Computed values

Crystal & Symmetry & Theory & Remark & Result \\
\hline
Ru$_{5}$PtAl$_{6}$ & C2/m & DFT (PBEsol) & doubtful: it relaxed to a cell whose proportions differ from the given one's by over 8% & unit-cell volume 318.3 Å³; number of formula units Z 2 \\
InGaAs$_{2}$ & Pmn2$_{1}$ & DFT (r2SCAN) & - & volume of the conventional unit cell 204.1 Å³; number of formula units Z 2; volume per atom 25.51 Å³ \\